{"formula": "Fe4Pt5Au", "sg": "P4/mmm", "xc": "DFT (r2SCAN)", "ρλ product along the least favorable axis [×10⁻¹⁶ Ω m²]": 15.6, "spin polarization of the current [%]": 40}
{"formula": "Y2Pt3AuAl2", "sg": "P3m1", "xc": "DFT-PBEsol", "mean atomic volume [Å^3/atom]": 19}